crystal  symmetry  functional  result
V2ScN2Br  P-6m2  r2SCAN+rVV10  volume of the conventional unit cell 77.80 Å³; number of formula units Z 1
GaInS2  R3m  r2SCAN+D3(BJ)-ATM  volume of the conventional unit cell (hexagonal axes) 287.6 Å³; number of atoms in the cell 12
K2TcO4  I4/mmm  HSE06  volume of the conventional unit cell 203.1 Å³; number of atoms in the cell 14
Cu15LiB16OSe31  P1  r2SCANh  volume of the conventional unit cell (Z = 1) 1067 Å³
Sc4SiSe3  I4/mmm  LDA  volume of the conventional unit cell 306.5 Å³; number of formula units Z 2
Sr3BN3  P4/mmm  r2SCAN  volume of the conventional unit cell (7 atoms) 122.8 Å³; volume per atom 17.54 Å³
HfCo2Ge  P4/mmm  LDA  volume of the conventional unit cell (4 atoms) 52.46 Å³
Li2Ag2TiSe4  C222  MACE-MPA-0 (machine-learned potential)  volume of the conventional unit cell 486.8 Å³; number of formula units Z 2